{"formula": "Ca2MgTeO6", "sg": "P21/c", "xc": "r2SCAN", "magnetic moment [μB per formula unit]": 0.00}
{"formula": "CdMnOS", "sg": "P4/nmm", "xc": "PBEsol", "remark": "not the ground state", "net magnetic moment [μB per formula unit]": 4.36}
{"formula": "V₂OS₃", "sg": "P-6m2, #187", "xc": "r2SCAN+rVV10", "remark": "the magnetic order is undecided", "total magnetic moment [μB per formula unit]": 1.01}
{"formula": "La₂CuFeO₆", "sg": "P2₁/c, #14", "xc": "r2SCAN+U", "total spin moment per formula unit [μB]": 3.0}
{"formula": "SrCu₃SbO₅", "sg": "P222₁, #17", "xc": "r2SCAN", "total magnetic moment per formula unit [Bohr magnetons]": 0.00}
{"formula": "BaTm2NiO5", "sg": "Immm", "xc": "PBE", "remark": "4f moments left out", "net magnetic moment [μB/formula unit]": 0.00}
{"formula": "Ta₄Nb₃W", "sg": "P4/mmm, #123", "xc": "r2SCAN", "total spin moment [μB per formula unit]": 0.00}
{"formula": "Ti₃CrN₄", "sg": "Cmmm, #65", "xc": "MS0", "remark": "another spin order may be lower", "magnetic moment [μB per formula unit]": 1.57}
{"formula": "FeMn₃Pt₃", "sg": "P1, #1", "xc": "HSE06", "total magnetic moment [μB per formula unit]": 0.00}
{"formula": "Pt2RuNiSi4", "sg": "Pm", "xc": "LDA", "magnetic moment [μB/formula unit]": 0.00}
{"formula": "Li₃PuBr₈", "sg": "C2/m, #12", "xc": "r2SCAN+rVV10", "magnetic moment [μB per formula unit]": 3.0}
{"formula": "LaFe2Ga2", "sg": "I4/mmm", "xc": "LDA", "total spin moment [μB per formula unit]": 3.40}
{"formula": "Fe2OF4", "sg": "I222", "xc": "r2SCAN+U", "net magnetic moment [μB/formula unit]": 0.00}
{"formula": "Cs₂MnSnCl₆", "sg": "Fm-3m, #225", "xc": "r2SCAN", "magnetic moment per formula unit [μB]": 0.00}
{"formula": "BaVGe₃O₉", "sg": "P-6c2, #188", "xc": "PBE+U", "magnetic moment [μB/formula unit]": 0.00}
{"formula": "FrCo(SO₄)₂", "sg": "P-1, #2", "xc": "r2SCAN+U", "net magnetic moment [μB/formula unit]": 0.00}
{"formula": "CsGaS2-mC16", "sg": "C2/c", "xc": "HSE06", "net moment [μB/formula unit]": 0.00}
{"formula": "Mn₂Ni₃Ga", "sg": "Cmmm, #65", "xc": "r2SCAN", "net moment [μB/formula unit]": 9.52}
{"formula": "ScVO₃", "sg": "Ibca, #73", "xc": "HSE06", "remark": "the magnetic order is undecided", "total magnetic moment [μB per formula unit]": 2.0}
{"formula": "V7O13", "sg": "P1", "xc": "r2SCAN+U", "magnetic moment per formula unit [μB]": 9.0}
{"formula": "Ba₂ThHfO₆", "sg": "Fm-3m, #225", "xc": "r2SCAN", "net moment per formula unit [μB]": 0.00}
{"formula": "Rb₂TlP₇", "sg": "P1, #1", "xc": "r2SCAN+rVV10", "magnetic moment [μB per formula unit]": 0.00}
{"formula": "Ni₃PtZn₄", "sg": "I4/mmm, #139", "xc": "r2SCAN", "total spin moment [μB/formula unit]": 0.00}
{"formula": "RhCd", "sg": "Pm-3m, #221", "xc": "r2SCAN", "magnetic moment per formula unit [μB]": 0.00}